{"formula": "filled skutterudite PrOs4Sb12", "xc": "r2SCAN", "mean Bader basin volume (Pr) [Å³]": 22.7, "mean Bader basin volume (Os) [Å³]": 21.7, "mean Bader basin volume (Sb) [Å³]": 25.1}
{"formula": "NbCo2", "sg": "P63/mmc, No. 194", "case": "under biaxial strain of -4.5% in the (10-10) plane", "xc": "r2SCAN", "magnetic moment [μB per atom]": 1.11}
{"formula": "Lu3SbO3", "sg": "C2/m, No. 12", "case": "at the lattice parameters of Gd3SbO3", "xc": "HISS", "calculated band gap [eV]": 0.79}
{"formula": "PdAsS", "sg": "P213, No. 198", "xc": "r2SCAN", "states at the Fermi level [per eV per atom]": 0.48}